| Formula | Space group | Method | Remark | Result |
|---|---|---|---|---|
| tetragonal C4Cr4Y | I4/m | SevenNet-0 (machine-learned potential) | - | shear modulus (VRH average) 63.84 GPa; VRH Young's modulus 169.8 GPa; single-crystal elastic constant C11 245.7 GPa; single-crystal elastic constant C12 124.9 GPa; single-crystal elastic constant C13 129.7 GPa; single-crystal elastic constant C33 237.4 GPa |
| cubic CdF6Si | Fm-3m | DFT (LDA) | - | shear modulus (VRH average) 26.75 GPa; VRH Young's modulus 73.38 GPa; single-crystal elastic constant C11 219.9 GPa; single-crystal elastic constant C12 32.60 GPa; single-crystal elastic constant C44 7.35 GPa |
| Al3As2P | P3m1 | PET-OMat-S+D3(BJ) (machine-learned potential) | - | shear modulus (VRH average) 41.43 GPa; VRH Young's modulus 105.5 GPa; single-crystal elastic constant C11 141.1 GPa; single-crystal elastic constant C12 49.81 GPa; single-crystal elastic constant C13 40.90 GPa; single-crystal elastic constant C33 152.0 GPa |
| hexagonal CoFe6Ni | P-6m2 | EAM (force field) | - | shear modulus (VRH average) 30.79 GPa; VRH Young's modulus 85.36 GPa; single-crystal elastic constant C11 174.1 GPa; single-crystal elastic constant C12 145.0 GPa; single-crystal elastic constant C13 61.40 GPa; single-crystal elastic constant C33 242.8 GPa |
| orthorhombic BaGeMn2Pb | Cmcm | MACE-MPA-0 (machine-learned potential) | not the ground state | shear modulus (VRH average) 23.69 GPa; VRH Young's modulus 60.06 GPa; max. Γ phonon freq. (computed cell) 211.8 cm⁻¹; Poisson's ratio (Voigt–Reuss–Hill average) 0.268; aggregate compressional wave velocity VP 3.244 km/s; aggregate shear-wave velocity VS 1.827 km/s |
| trigonal Se2TeZn3 | P3m1 | PET-OMat-S (machine-learned potential) | - | shear modulus (VRH average) 24.43 GPa; VRH Young's modulus 62.96 GPa; single-crystal elastic constant C11 87.86 GPa; single-crystal elastic constant C12 32.46 GPa; single-crystal elastic constant C13 27.61 GPa; single-crystal elastic constant C33 95.35 GPa |
| cubic AlFrO2 | Fd-3m | DFT-r2SCAN | - | shear modulus (VRH average) 54.27 GPa; VRH Young's modulus 138.3 GPa; Poisson's ratio (Voigt–Reuss–Hill average) 0.275; aggregate compressional wave velocity VP 5.068 km/s; aggregate shear-wave velocity VS 2.825 km/s |
| orthorhombic Li3Na3Po2Te | Imm2 | PET-MAD-S 1.6 (machine-learned potential) | - | shear modulus (VRH average) 10.10 GPa; VRH Young's modulus 26.17 GPa; max. Γ phonon freq. (computed cell) 266.8 cm⁻¹; mixing energy relative to Na6TePo2 and Li6TePo2 in the Immm structure 36.63 meV atom⁻¹; Poisson's ratio (Voigt–Reuss–Hill average) 0.295; aggregate compressional wave velocity VP 2.937 km/s |
| hexagonal Au2Ti | P6/mmm | MACE-MPA-0 (machine-learned potential) | - | shear modulus (VRH average) 36.40 GPa; VRH Young's modulus 100.7 GPa; single-crystal elastic constant C11 247.6 GPa; single-crystal elastic constant C12 173.6 GPa; single-crystal elastic constant C13 59.41 GPa; single-crystal elastic constant C33 239.3 GPa |
| monoclinic Au2CdSe3SiTe | Cm | DFT-PBEsol | - | shear modulus (VRH average) 14.48 GPa; VRH Young's modulus 38.53 GPa; max. Γ phonon freq. (computed cell) 407.6 cm⁻¹; Poisson's ratio (Voigt–Reuss–Hill average) 0.330; aggregate compressional wave velocity VP 2.771 km/s; aggregate shear-wave velocity VS 1.395 km/s |
| rhombohedral Ba2O9PbRu3 | R-3m | SevenNet-l3i5 (machine-learned potential) | - | shear modulus (VRH average) 23.58 GPa; VRH Young's modulus 66.06 GPa; single-crystal elastic constant C11 163.7 GPa; single-crystal elastic constant C12 92.88 GPa; single-crystal elastic constant C13 74.47 GPa; single-crystal elastic constant C33 187.2 GPa |
| orthorhombic CdCs2Pb | Cmcm | DFT-PBEsol | - | shear modulus (VRH average) 4.74 GPa; VRH Young's modulus 12.45 GPa; Poisson's ratio (Voigt–Reuss–Hill average) 0.314; aggregate compressional wave velocity VP 1.807 km/s; aggregate shear-wave velocity VS 0.941 km/s |